Calculated properties

r2SCAN run on Bi1 Ca1 (P63/mmc, hexagonal) finished: conventional cell volume (4 atoms) = 139.1 Å³
SevenNet-0 (machine-learned potential) run on PtPb2 (P31m) finished: unit cell volume = 246.0 Å³, number of formula units Z = 3
PBEsol run on Ir1 O4 Ta1 (P21/c, monoclinic) finished: unit cell volume = 135.6 Å³, number of atoms in the cell = 12
WC run on Hg4 S1 Se3 (P-43m, cubic) finished: unit cell volume = 230.7 Å³, number of atoms in the cell = 8, volume per atom = 28.83 Å³
rVV10 run on Bi2OSe2 (C2/m) finished: unit-cell volume = 524.6 Å³, number of atoms in the cell = 20, volume per atom = 26.23 Å³
r2SCAN run on Mo1 N2 V1 (P3m1, trigonal) finished: unit-cell volume (8 atoms) = 74.60 Å³
r2SCAN run on Al4 Ba3 Ga2 (C2/m, monoclinic) finished: volume of the conventional unit cell = 522.2 Å³, number of atoms in the cell = 18
EAM (force field) run on Co1 Cu2 Pt1 (P4mm, tetragonal) finished: volume of the conventional unit cell = 48.55 Å³, number of atoms in the cell = 4
PET-OMAD-S (machine-learned potential) run on Co1 Ir1 Si2 (P21, monoclinic) finished: cell volume = 95.72 Å³, number of atoms in the cell = 8, volume per atom = 11.96 Å³
SevenNet-l3i5 (machine-learned potential) run on K1 Li2 O3 P1 S1 (Cm, monoclinic) finished: unit-cell volume (16 atoms) = 235.6 Å³
r2SCAN run on Be1 Hg9 Mg2 S6 Te6 (Cm, monoclinic) finished: unit-cell volume = 1395 Å³, number of formula units Z = 2
LDA run on In1 N8 Sc5 Y2 (Cmmm, orthorhombic) finished: cell volume V = 380.8 Å³, number of formula units Z = 2
vdW-DF-C09 run on Ba2 O3 Sr2 (Cmm2, orthorhombic) finished: cell volume V = 388.8 Å³, number of atoms in the cell = 14
PBEsol run on CaIr2Al7 (I4/mmm) finished: cell volume (Z = 2) = 353.7 Å³, volume per atom = 17.69 Å³
r2SCAN run on Cd2 Mg6 S5 Te3 (P3m1, trigonal) finished: cell volume (16 atoms) = 432.3 Å³
rVV10 run on C10H12P2 (P-1, triclinic) finished: volume of the conventional unit cell (48 atoms) = 493.0 Å³